Simulation summary

ordered Sr$_{0.5}$Ca$_{0.5}$GaSi (P6$_3$/mmc) / DFT-r2SCAN / λ$_e$-ph 1.08 / relative contribution of the three lowest phonon branches to λ 49 % / superconducting transition temperature 7.9 K / superconducting critical temperature T$_c$ (anisotropic calculation) 8.9 K / critical temperature T$_c$ estimated with McMillan's equation 8.1 K / Allen–Dynes T$_c$ 8.7 K
Sr$_2$Pd$_3$Ag (R-3m) / DFT-r2SCAN / λ$_e$-ph 0.16 / relative contribution of the three lowest phonon branches to λ 30 % / superconducting transition temperature 0.00 K / superconducting critical temperature T$_c$ (anisotropic calculation) 0.00 K / renormalized Sommerfeld coefficient γ$_0$(1 + λ$_{ep}$) 6.1 mJ/(K² mol of formula units) / N_↑(E$_F$) + N_↓(E$_F$) 0.37 per eV per atom
Ca3Al2Si2 (Immm) / DFT-r2SCAN / λ$_e$-ph 0.25 / relative contribution of the three lowest phonon branches to λ 25 % / superconducting transition temperature 0.00 K / superconducting critical temperature T$_c$ (anisotropic calculation) 0.00 K / renormalized Sommerfeld coefficient γ$_0$(1 + λ$_{ep}$) 4.9 mJ/(K² mol of formula units) / N_↑(E$_F$) + N_↓(E$_F$) 0.24 per eV per atom
NiGaSn (F-43m) / DFT-r2SCAN / λ$_e$-ph 0.34 / relative contribution of the three lowest phonon branches to λ 42 % / superconducting transition temperature 0.00 K / superconducting critical temperature T$_c$ (anisotropic calculation) 0.00 K / renormalized Sommerfeld coefficient γ$_0$(1 + λ$_{ep}$) 3.0 mJ/(K² mol of formula units) / N_↑(E$_F$) + N_↓(E$_F$) 0.31 per eV per atom
YNiGe2 (Cmcm) / DFT-r2SCAN / λ$_e$-ph 0.51 / relative contribution of the three lowest phonon branches to λ 25 % / superconducting transition temperature 1.2 K / superconducting critical temperature T$_c$ (anisotropic calculation) 1.5 K / critical temperature T$_c$ estimated with McMillan's equation 1.3 K / Allen–Dynes T$_c$ 1.4 K
Fe$_5$Co$_3$ (P4/mmm) / DFT-PBEsol / electron-phonon coupling strength in the minority spin channel 0.20 / λ$_{tr}$ (minority spin) 0.23
ThAu2Al2 (P4/nmm) / DFT-r2SCAN / λ$_e$-ph 0.33 / relative contribution of the three lowest phonon branches to λ 22 % / superconducting transition temperature 0.00 K / superconducting critical temperature T$_c$ (anisotropic calculation) 0.00 K / renormalized Sommerfeld coefficient γ$_0$(1 + λ$_{ep}$) 5.6 mJ/(K² mol of formula units) / N_↑(E$_F$) + N_↓(E$_F$) 0.36 per eV per atom
Y$_2$VIr$_3$ (R-3m) / PBEsol + SOC / λ$_e$-ph 0.36 / relative contribution of the three lowest phonon branches to λ 17 % / superconducting transition temperature 0.12 K / superconducting critical temperature T$_c$ (anisotropic calculation) 0.14 K / critical temperature T$_c$ estimated with McMillan's equation 0.13 K / Allen–Dynes T$_c$ 0.13 K
ScNiZn (Cmcm) / DFT-r2SCAN / λ$_e$-ph 0.36 / relative contribution of the three lowest phonon branches to λ 20 % / superconducting transition temperature 0.13 K / superconducting critical temperature T$_c$ (anisotropic calculation) 0.24 K / critical temperature T$_c$ estimated with McMillan's equation 0.15 K / Allen–Dynes T$_c$ 0.15 K